Calculated properties

Q: What does r²SCAN+U give for Li₂Fe₃PtO₈ (R3̄m, no. 166)?
A: The resistivity times mean free path along worst axis is 52.1 ×10⁻¹⁶ Ω m² and the spin polarisation of current is 100 %.